DFT results

pyrite-type CdSe2 by DFT (LDA) => unit cell volume (12 atoms) 277.6 Å³, volume per atom 23.14 Å³
cubic Nb2MnRu (space group No. 225) by DFT (r2SCAN) => volume of the conventional unit cell 240.4 Å³, number of formula units Z 4
orthorhombic PbZnAsI (space group No. 25) by DFT (PBEsol) => volume of the unit cell 133.3 Å³, number of formula units Z 1
tetragonal Pd12AlSn3 (space group No. 123) by DFT (r2SCAN) => volume of the unit cell 250.4 Å³, number of atoms in the cell 16
monoclinic Sr8Mn8O21 (space group No. 10) by r2SCAN+U => volume of the conventional unit cell 453.6 Å³, number of atoms in the cell 37
rhombohedral ScMgBi2 (space group No. 160) by r2SCAN+rVV10 => volume of the conventional unit cell (hexagonal axes) 334.1 Å³, number of atoms in the cell 12
orthorhombic antiperovskite Ba3SiO by r2SCAN+rVV10 => cell volume V (20 atoms) 607.4 Å³
rhombohedral YOBr (space group No. 166) by r2SCAN+rVV10 => unit cell volume (hexagonal axes) 374.2 Å³, number of atoms in the cell 18